Computed values

Formula	Space group	Case	Theory	Remark	Result
β-ZnP$_{2}$	P2$_{1}$/c, no. 14	Si incorporated on the P sublattice (Si$_\text{P}$), site 4e at 0.08 0.74 0.89	r2SCAN with HSE06 band edges	-	unpaired-spin count for q = 0 1; unpaired-spin count for q = -1 0.00
calcium platinum aluminum silicide Ca$_{2}$Pt$_{3}$Al$_{4}$Si	P$\bar{4}$m2, no. 115	-	r²SCAN	-	ε$_{2}$ at 0.5 eV excluding the intraband (Drude) term 86; ε$_{2}$ at 0.75 eV excluding the intraband (Drude) term 43; ε$_{2}$ at 1 eV excluding the intraband (Drude) term 35; ε$_{2}$ at 1.25 eV excluding the intraband (Drude) term 26; ε$_{2}$ at 1.5 eV excluding the intraband (Drude) term 17; ε$_{2}$ at 2 eV excluding the intraband (Drude) term 21
VPO4·H2O	C2/c	-	r2SCAN+U	-	H–O nearest-neighbor distance 1.01 Å; P–O nearest-neighbor distance 1.53 Å; V–O nearest-neighbor distance 1.93 Å
tantalum tungsten molybdenum phosphide TaW$_{2}$MoP$_{4}$	Pmm2, no. 25	-	HSE	doubtful: it includes the strain energy of another functional's geometry	E$_{form}$ -0.67 eV/atom
CuKRbBr4	P21/m	-	HSE	-	calculated direct gap E$_{g}$^dir 1.85 eV
Ti3O5	C2/m	-	r2SCAN+U	-	stiffness coefficient c$_{46}$ 2.3 GPa
Mn2I3Br3	Pm	-	HSE	-	largest absolute integrated magnetization in any Mn atomic sphere 4.44 μ_B; largest absolute integrated magnetization in any I atomic sphere 0.30 μ_B
barium yttrium plutonium oxide BaYPuO$_{6}$	P$\bar{3}$1c, no. 163	-	r²SCAN	-	magnitude of m$_{s}$(Pu) with SOC 1.06 μ_B; net spin magnetic moment including spin–orbit interaction 0.96 μB per formula unit
magnesium scandium selenide MgSc$_{2}$Se$_{4}$	I$\bar{4}$2m, no. 121	-	r2SCAN+D3(BJ)-ATM	-	average electron effective mass 1.31 m_0
Sc5MgAl4	P4/mmm	-	r²SCAN	-	partial DOS of Sc 3d states at E$_{F}$ per eV and Sc atom 0.72; partial DOS of Al 3p states at E$_{F}$ per eV and Al atom 0.13
hexagonal CsMnF$_{3}$	P6$_{3}$/mmc, no. 194	-	r2SCAN+U	-	stiffness coefficient c$_{11}$ 88.8 GPa; stiffness coefficient c$_{12}$ 37.5 GPa; stiffness coefficient c$_{13}$ 38.4 GPa; stiffness coefficient c$_{33}$ 97.4 GPa; stiffness coefficient c$_{44}$ 25.2 GPa
Mg-Au-Zn-Ga compound MgAu$_{4}$Zn$_{2}$Ga	R$\bar{3}$m, no. 166	-	r²SCAN	-	lightness (L*) 90; a* (CIELAB colour) 0.00; b* coordinate in CIELAB colour space -3; CIELAB chroma C* 3